Computed values

SevenNet-l3i5 (machine-learned potential) gives SnAl3Fe2 (Fd-3m) a unit cell volume (Z = 16) of 1457 Å³.

r2SCAN+D3(BJ) gives LuYKF7 (Amm2) a unit-cell volume (20 atoms) of 326.6 Å³ and a volume per atom of 16.33 Å³.

HSE06+D3 gives InS (R-3m) a unit cell volume (hexagonal axes, Z = 6) of 325.0 Å³ and a volume per atom of 27.09 Å³.

r²SCAN gives Au2La6C (P21/c) a unit cell volume (18 atoms) of 544.3 Å³.

r2SCAN+U predicts that VCrRb2F6 (P4/mmm) has a cell volume V (Z = 1) of 148.4 Å³.

Stillinger-Weber (force field) predicts that Hg3SSeTe (Imm2) has a conventional cell volume of 345.3 Å³ and a number of atoms in the cell of 12.

GGA-PBEsol gives Pd2Sc2Ge3 (Cmcm) a conventional cell volume of 481.8 Å³ and a number of formula units Z of 4.

r2SCAN+rVV10 gives ZnGa2Te2Se2 (C2) a cell volume (14 atoms) of 377.9 Å³.

r2SCAN+rVV10 predicts that Mn2SiTe4 (Pccm) has a volume of the unit cell of 437.8 Å³, a number of formula units Z of 2 and a volume per atom of 31.27 Å³.

BLYP gives Pb2NbO8Se2Cl (P21) a unit cell volume (28 atoms) of 528.6 Å³.

r2SCAN+rVV10 predicts that Al5Co4W (P4/mmm) has a cell volume of 120.2 Å³ and a number of atoms in the cell of 10.

r²SCAN gives ordered Ta0.2Nb0.8N (Cm) a unit cell volume (20 atoms) of 217.0 Å³.

r²SCAN gives Al2Au2Zr (I222) a cell volume of 728.8 Å³ and a number of atoms in the cell of 40.

r2SCAN+rVV10 gives ZrCuKTe3 (Cmcm) a volume of the conventional unit cell of 695.3 Å³, a number of atoms in the cell of 24 and a volume per atom of 28.97 Å³.

HSE gives NiHfP (P-6m2) a volume of the conventional unit cell of 42.92 Å³ and a number of atoms in the cell of 3.

GGA-PBEsol predicts that Ge9Si5 (R3m) has a conventional cell volume (hexagonal axes) of 910.2 Å³ and a number of formula units Z of 3.

MACE-MPA-0 (machine-learned potential) predicts that PdPtLa2P2 (Amm2) has a cell volume V of 255.4 Å³ and a number of formula units Z of 2.

r²SCAN predicts that PtSnTe4 (Imma) has a volume of the unit cell (24 atoms) of 765.6 Å³.

r2SCAN+D4 gives In2Na2OSe3 (C2) a unit cell volume of 403.3 Å³ and a number of formula units Z of 2.

r²SCAN gives IrOs4ReSc2B2 (P4/mbm) a volume of the conventional unit cell (20 atoms) of 270.0 Å³.

r²SCAN predicts that Ta2SnSrO7 (I-4m2) has a unit-cell volume of 327.1 Å³ and a number of formula units Z of 2.

SevenNet-0 (machine-learned potential) predicts that GaAgSeS (Pc) has a volume of the conventional unit cell (Z = 4) of 383.5 Å³.

MACE-MPA-0 (a learned potential that was trained on PBE), at its own relaxed structure and not DFT's predicts that TmAu2 (I4/mmm) has a unit cell volume of 124.2 Å³ and a number of atoms in the cell of 6.

r2SCAN+rVV10 predicts that RaTe2 (I4/mcm) has a conventional cell volume of 495.6 Å³ and a number of formula units Z of 4.